Calculated properties

With r2SCAN with HSE06 band edges, we obtain for an oxygen interstitial in Y₂MoO₃(SeO₃)₃ (space group P1̄) (remark: further charges may be stable) a relaxation energy (electron capture at charge +1) of 1.36 eV, a mean phonon energy (electron capture at charge +1) of 70 meV and a lower bound on the Huang Rhys factor (electron capture at charge +1) of 19.5.